DFT results

When rhombohedral AlMoO3 (R32, #155) is calculated with r²SCAN+U, the density ρ is 5.60 g/cm^3 and the formation energy ΔE_cp relative to the most competing phases is 56 meV/atom. We ran PBE on orthorhombic SrMgAg (Pnma, #62) and found that its density ρ is 4.30 g/cm^3, its formation energy ΔE_cp relative to the most competing phases is -31 meV/atom, its cohesive energy E_c is 2.15 eV/atom and its DOS at E_F is 0.61 per eV per atom. When tetragonal NaMnO2 (sodium manganese(III) oxide) (I-42d, #122) is calculated with r²SCAN+U, the density ρ is 3.79 g/cm^3 and the formation energy ΔE_cp relative to the most competing phases is 212 meV/atom. Experiment gives NaMnO2 (β, Pmmn) a density of 4.2 g/cm³. We ran r2SCAN on rhombohedral NaLi3SrP2 (R3m, #160) and found that its density ρ is 2.34 g/cm^3, its formation energy ΔE_cp relative to the most competing phases is 24 meV/atom and its cohesive energy E_c is 2.93 eV/atom. We ran r²SCAN+rVV10 on triclinic RbSbSe2 (P-1, #2) and found that its density ρ is 4.66 g/cm^3, its formation energy ΔE_cp relative to the most competing phases is -23 meV/atom and its cohesive energy E_c is 3.08 eV/atom. We ran r2SCAN on cubic LuPdZn2 (F-43m, #216) and found that its density ρ is 10.06 g/cm^3, its cohesive energy E_c is 3.34 eV/atom and its DOS at E_F is 0.48 per eV per atom. When hexagonal Na2Au (P63/mcm, #193) (nonmagnetic calculation) is calculated with r2SCAN, the density ρ is 6.27 g/cm^3, the cohesive energy E_c is 2.06 eV/atom and the DOS at E_F is 0.302 per eV per atom. We ran r²SCAN+rVV10 on BaAgTeCl (P4/nmm) and found that its density ρ is 5.92 g/cm^3, its formation energy ΔE_cp relative to the most competing phases is 2 meV/atom and its cohesive energy E_c is 4.01 eV/atom. We ran r²SCAN+rVV10 on rhombohedral LiRuF6 (R-3, #148) and found that its density ρ is 3.95 g/cm^3, its formation energy ΔE_cp relative to the most competing phases is -102 meV/atom and its cohesive energy E_c is 4.06 eV/atom. When tetragonal BaGdScO4 (P4/nmm, #129) is calculated with r2SCAN, the density ρ is 6.36 g/cm^3, the formation energy ΔE_cp relative to the most competing phases is 57 meV/atom and the cohesive energy E_c is 6.58 eV/atom. When tetragonal Hf4TaAu5 (P4/n, #85) is calculated with PBE, the density ρ is 16.21 g/cm^3, the cohesive energy E_c is 5.37 eV/atom and the DOS at E_F is 0.47 per eV per atom. When hexagonal niobium diboride is calculated with r2SCAN, the density ρ is 6.86 g/cm^3 and the DOS at E_F is 0.33 per eV per atom. Experimentally, it has a density of 6.97 g/cm³ (hexagonal). We ran PBE on orthorhombic TbAsS (Pnma, #62) and found that its density ρ is 6.96 g/cm^3, its formation energy ΔE_cp relative to the most competing phases is -71 meV/atom and its DOS at E_F is 0.01 per eV per atom. We ran PBE on cubic LiZnSb (lithium zinc antimonide) (F-43m, #216) and found that its density ρ is 5.14 g/cm^3 and its cohesive energy E_c is 2.18 eV/atom. Measurements on LiZnSb (GaGeLi type, P63mc) find a density of 5.222 g/cm³. When tetragonal LiBO2 (lithium metaborate) (I-42d, #122) is calculated with r2SCAN, the density ρ is 2.89 g/cm^3 and the formation energy ΔE_cp relative to the most competing phases is -17 meV/atom. As measured, LiBO2 (P21/c) has a density of 2.18 g/cm³. When BaAu2Si2 (I4/mmm) is calculated with r2SCAN, the density ρ is 9.17 g/cm^3, the formation energy ΔE_cp relative to the most competing phases is 59 meV/atom, the cohesive energy E_c is 4.11 eV/atom and the DOS at E_F is 0.36 per eV per atom. When tetragonal Re8RuAl2Si3 (P4/mmm, #123) is calculated with r2SCAN, the density ρ is 15.08 g/cm^3, the formation energy ΔE_cp relative to the most competing phases is 23 meV/atom and the DOS at E_F is 0.23 per eV per atom. When HS2O4Cl3 (P1) is calculated with r²SCAN+D4, the density ρ is 2.16 g/cm^3. When rhombohedral GeAs2Te4 (R-3m, #166) is calculated with r²SCAN+rVV10, the density ρ is 6.32 g/cm^3, the formation energy ΔE_cp relative to the most competing phases is 22 meV/atom and the cohesive energy E_c is 2.89 eV/atom. Experiment gives GeAs2Te4 (R-3m) a density of 6.26 g/cm³ (trigonal, X-ray density). When hexagonal Cs2KZn3As3 (P-6m2, #187) is calculated with r²SCAN+rVV10, the density ρ is 4.69 g/cm^3, the formation energy ΔE_cp relative to the most competing phases is 4 meV/atom and the cohesive energy E_c is 2.43 eV/atom. We ran r²SCAN+rVV10 on monoclinic Cs4HfSiP4 (C2, #5) and found that its density ρ is 4.23 g/cm^3, its formation energy ΔE_cp relative to the most competing phases is 25 meV/atom and its cohesive energy E_c is 3.64 eV/atom. When zincblende zinc monoselenide is calculated with PBEsol, the density ρ is 5.371 g/cm^3, the mean distance to the closest neighbouring atom is 2.438 angstrom, the a-axis length is 5.631 angstrom and the d_min(Zn–any atom) is 2.438 angstrom. Experimentally, it has a density of 5.266 g/cm³ (cubic, 300 K) and a = 5.669 Å (cubic). We ran r2SCAN on hexagonal V4C2N (P63/mmc, #194) and found that its density ρ is 5.98 g/cm^3, its cohesive energy E_c is 6.27 eV/atom and its DOS at E_F is 0.507 per eV per atom. We ran r2SCAN on orthorhombic LiCuPaO4 (Imma, #74) and found that its density ρ is 6.55 g/cm^3 and its cohesive energy E_c is 5.82 eV/atom.